Calculated properties

We ran r2SCAN with hybrid band edges on 1L-MoTe2 covered by a-Al0.7Ta0.3O1.8 (remark: a learned potential made the glass; this method failed its lab check) and found that its VBO (barrier for holes) is 4.007 eV.